SrAgAsO₄ (Cmcm) was studied in r²SCAN, where its average QTAIM atomic volume of Ag equals 20.3 Å^3, its average QTAIM atomic volume of Sr equals 16.7 Å^3, its average QTAIM atomic volume of As equals 7.7 Å^3 and its average QTAIM atomic volume of O equals 15.4 Å^3. Within r²SCAN, Y₂HfPd₉ (P4/mmm) is found to have an average QTAIM atomic volume of Y of 13.2 Å^3, an average QTAIM atomic volume of Hf of 12.5 Å^3 and an average QTAIM atomic volume of Pd of 17.9 Å^3. Sr₂CoPdO₆ (P1̄) was studied in r2SCAN+U, where its average QTAIM atomic volume of Sr equals 16.0 Å^3, its average QTAIM atomic volume of Co equals 6.9 Å^3, its average QTAIM atomic volume of Pd equals 10.7 Å^3 and its average QTAIM atomic volume of O equals 12.3 Å^3. CdGeBi2 (I-42d) was studied in r2SCAN+rVV10, where its average QTAIM atomic volume of Cd equals 28.7 Å^3, its average QTAIM atomic volume of Ge equals 27.5 Å^3 and its average QTAIM atomic volume of Bi equals 40.3 Å^3. C₄HBr₂NO₂ (P2₁/c) was studied in r2SCAN+rVV10, where its average QTAIM atomic volume of C equals 7.5 Å^3, its average QTAIM atomic volume of H equals 2.5 Å^3, its average QTAIM atomic volume of O equals 17.6 Å^3, its average QTAIM atomic volume of N equals 14.2 Å^3 and its average QTAIM atomic volume of Br equals 33.8 Å^3. Within r²SCAN, ZrTaNbIr (F4̄3m) is found to have an average QTAIM atomic volume of Zr of 13.1 Å^3, an average QTAIM atomic volume of Ta of 15.9 Å^3, an average QTAIM atomic volume of Nb of 17.1 Å^3 and an average QTAIM atomic volume of Ir of 23.8 Å^3. Within r2SCAN+rVV10, Na₃IBr₂ (Immm) is found to have an average QTAIM atomic volume of Na of 9.8 Å^3, an average QTAIM atomic volume of I of 51.8 Å^3 and an average QTAIM atomic volume of Br of 43.6 Å^3. Li4HoEr3S8 (R-3m) was studied in r²SCAN, where its average QTAIM atomic volume of Li equals 3.9 Å^3, its average QTAIM atomic volume of Ho equals 14.8 Å^3, its average QTAIM atomic volume of Er equals 14.4 Å^3 and its average QTAIM atomic volume of S equals 30.7 Å^3. Within r2SCAN+rVV10, B₄O₅F₂ (C2/m) is found to have an average QTAIM atomic volume of B of 1.5 Å^3, an average QTAIM atomic volume of O of 16.7 Å^3 and an average QTAIM atomic volume of F of 15.7 Å^3.